Computed values

We ran r2SCAN on AlNi14W [P4/mmm, tetragonal] and found that its net magnetization is 0.39 T. We ran r2SCAN on Ba3Ir2O9Y [P-3m1, trigonal] and found that its partial DOS of Ba 5d states at E_F per eV and Ba atom is 0.045, its partial DOS of Y 4d states at E_F per eV and Y atom is 0.029, its partial DOS of Ir 5d states at E_F per eV and Ir atom is 0.88 and its partial DOS of O 2p states at E_F per eV and O atom is 0.13. We ran HSE06 on MgRu2Ta [Fm-3m, cubic] and found that its DOS within ~0.2 eV of E_F is 0.530 states/eV per atom and its ⟨v_F⟩ is 5.463 10⁵ m/s. We ran r²SCAN+U on a (10-10)-oriented surface of 2H delafossite copper aluminum oxide and found that its surface ionization potential is 5.34 eV. When Ir3Mg2Zn6 [C2/m, monoclinic] is calculated with r2SCAN, the spectral width of the indefinite-permittivity range is 0.00 eV and the mean imaginary dielectric constant ε₂ due to interband transitions at wavelengths of 800 to 2500 nm is 33. When CdF6K2Pd [Fm-3m, cubic] is calculated with HSE06, the calculated minimum vertical gap between the valence and conduction bands is 3.47 eV. When a-Ga22.8In17.2O60 is calculated with r²SCAN with HSE06's shift (remark: a learned potential made the glass), the refractive index at 633 nm is 2.004. When electrons in NaAsF6 [Fm-3m] is calculated with HSE06 with spin–orbit coupling, the Seebeck coefficient at room temperature and a carrier concentration of 1e+18 cm⁻³ is -464 μV/K, the Seebeck coefficient at room temperature and a carrier concentration of 1e+19 cm⁻³ is -270 μV/K, the Seebeck coefficient at room temperature and a carrier concentration of 1e+20 cm⁻³ is -103 μV/K and the Seebeck coefficient at room temperature and a carrier concentration of 1e+21 cm⁻³ is -25 μV/K. When AgCo2Ru [P3m1, trigonal] is calculated with PBEsol, the longitudinal sound velocity v_l (polycrystalline) is 5.474 km/s, the speed of sound (shear waves, polycrystal) is 2.774 km/s and the θ_D from the mean sound velocity is 395.5 K. We ran r²SCAN+D4 on a (20-1)-oriented surface of C4F12O5Sb2 [C2/c, monoclinic] and found that its surface formation energy is 0.11 J m⁻². When Cu2MoO4 [Fddd, orthorhombic] is calculated with derived from HSE06, and from the study of self-trapping (r²SCAN, with the carrier's self-interaction removed), with any spin-orbit correction, the calculated self-trapped electron level above the VBM (any SOC correction included in the gap) is 1.78 eV. When Ca2S3Sr [P-3m1, trigonal] is calculated with r²SCAN shifted to the HSE06 gap, the n_∞ is 2.10, the optical dielectric constant is 4.42, the refractive index at 589 nm is 2.18, the optical anisotropy Δn in the long-wavelength limit is 0.001, the Δn at 589 nm is 0.002 and the Abbe number V_d is 20. We ran r²SCAN+rVV10 with HSE06 band edges on Ag vacancy in AgCd2InSe4 [I-42m] (in the growth that favours it most) and found that its formation energy for E_F in the middle of the band gap is 0.53 eV. When In2MgNi [Cmcm, orthorhombic] is calculated with r2SCAN, the plasma energy is 5.42 eV, the √⟨v_F²⟩ is 7.97 ×10⁵ m/s, the ρ_0 × λ is 14.0 ×10⁻¹⁶ Ω m², the lowest free-carrier plasma energy is 4.41 eV, the highest plasma frequency ω_p in any direction is 6.18 eV and the product of bulk resistivity and mean free path (ρ_0λ) along the optimal axis is 11.2 ×10⁻¹⁶ Ω m². We ran r2SCAN on Ir2O6V [P42/mnm, tetragonal] and found that its V/N is 10.4 Å3/atom. When GaVMo3S8 [R3m] is calculated with r2SCAN, the stiffness coefficient c11 is 168 GPa, the stiffness coefficient c12 is 64.5 GPa, the stiffness coefficient c13 is 49.5 GPa, the stiffness coefficient c33 is 174 GPa, the stiffness coefficient c44 is 43.9 GPa and the stiffness coefficient c14 is 0.1 GPa. We ran r²SCAN with HSE06 band edges on interstitial F in AgSbF6 [Ia-3] (in the growth that favours it most) (remark: further charges may be stable; From another starting structure this defect rearranged the whole cell, so a lower form exists, its energies are upper limits, and its levels may be wrong) and found that its defect formation energy at the valence band maximum (q = 0) is 0.45 eV and its defect formation energy at the valence band maximum (q = -1) is 2.23 eV. We ran r2SCAN on Sc6CuSe2 [P-62m] and found that its spectral width of the indefinite-permittivity range is 0.00 eV and its mean imaginary dielectric constant ε₂ due to interband transitions at wavelengths of 800 to 2500 nm is 27. We ran r2SCAN on In2Mg3Pt3 [P63/mcm, hexagonal] and found that its In quadrupolar coupling constant C_Q (absolute value) is 16.6 MHz and its highest zero-field quadrupole resonance frequency of the In nuclei is 2.77 MHz. We ran r2SCAN on Rh6SbZn5 [Immm, orthorhombic] and found that its NN Rh–Zn separation is 2.56 angstrom and its NN Rh–Sb separation is 2.61 angstrom. We ran HSE06+D3(BJ) on hexagonal Sb2Te (under uniaxial strain of +3% in the [11-20] direction, other dimensions fixed) and found that its calculated band gap is 0.00 eV. When Sr3Ga2As4 [C2/m] is calculated with r²SCAN+rVV10 (remark: elastically unstable), the stiffness coefficient c44 is 1.2 GPa, the stiffness coefficient c55 is 14.3 GPa, the stiffness coefficient c66 is 31.7 GPa, the stiffness coefficient c15 is 9.2 GPa, the stiffness coefficient c25 is 14.5 GPa and the stiffness coefficient c35 is 13.0 GPa. We ran r²SCAN+SOC on a (110)-oriented surface of ScY2Zn [P4mm, tetragonal] (slab thickness = 12.1 Å) and found that its work function Φ is 3.09 eV. We ran N12 on CuN4Sr8 [R-3m, rhombohedral] and found that its formation enthalpy is -0.24 eV/atom. We ran r2SCAN on a (11-20)-oriented surface of MgPdSm [P-62m, hexagonal] (outermost layer half a layer of Mg, subsurface 2 Mg) and found that its work function Φ is 3.27 eV. When FeB-type MnB [Pnma] is calculated with r2SCAN, the formation enthalpy is -0.47 eV/atom. In the lab, it shows a formation enthalpy of -0.39 eV/atom (298 K). We ran r2SCAN on AlGaMn [P4/nmm, tetragonal] and found that its transport spin polarisation P_t (negative for minority spin) is 0.00 %, its lowest intraband plasma frequency over all polarization directions is 2.32 eV, its intraband plasma frequency maximised over crystal directions is 5.87 eV, its resistivity–mean free path product is 13.6 10⁻¹⁶ Ω m², its resistivity–mean free path product along the most favorable axis is 9.8 10⁻¹⁶ Ω m² and its ρ_0λ along the worst transport axis is 62.4 10⁻¹⁶ Ω m². We ran PET-MAD-S 1.6 (machine-learned potential) on CuPt2W [P4/mmm, tetragonal] and found that its shear modulus (VRH average) is 109.8 GPa, its VRH Young's modulus is 280.9 GPa, its stiffness matrix element C11 is 370.5 GPa, its stiffness matrix element C12 is 101.9 GPa, its stiffness matrix element C13 is 162.8 GPa and its stiffness matrix element C33 is 307.6 GPa. When C9H16O4 [P-1] is calculated with r²SCAN+rVV10, the effective mass of electrons along the crystallographic c axis is 4.8 m_0 and the electron effective mass at 6° from the b axis is 37 m_0. We ran r2SCAN on ε-zirconium dihydride [I4/mmm, tetragonal] and found that its formation enthalpy is -0.63 eV/atom. Measurements on it find a formation enthalpy of -165 kJ/mol (298 K). When hafnium incorporated on the titanium sublattice (5-fold site) in GeTi2 [P4/nmm, tetragonal] (1 out of 16) is calculated with PBEsol, the substitution energy is -0.16 eV. We ran r2SCAN on C2FeY [Cc, monoclinic] and found that its stiffness coefficient c46 is 4.5 GPa.